Calculated properties

compound & symmetry & theory & result \\
\hline
OSSn & No. 198 & GGA-PBEsol & unit cell volume (12 atoms) 188.0 Å³ \\
MgPbTi2O6 & I4mm & DFT-LDA & unit cell volume 243.5 Å³; number of formula units Z 2; volume per atom 12.17 Å³ \\
MgSnN2 & I41/amd & r2SCAN+rVV10 & unit cell volume (16 atoms) 177.3 Å³ \\
CsNaO₈Re₂ & No. 164 & r²SCAN & unit cell volume 254.5 Å³; number of formula units Z 1; volume per atom 21.21 Å³ \\